Q: What does r²SCAN give for CoAg2Al [No. 156] (remark: doubtful; another spin order may be lower)?
A: The magnetic moment is 1.37 μB per formula unit.

Task: estimate the r²SCAN result for Li8CeC [No. 139].
Answer: magnetic moment 0.00 μB per formula unit

Task: estimate the HSE result for Ba16TiOsW6O40 [No. 1].
Answer: magnetic moment 0.00 μB per formula unit

Q: What does vdW-DF-cx give for HfSe3 [P21/m]?
A: The magnetic moment is 0.00 μB per formula unit.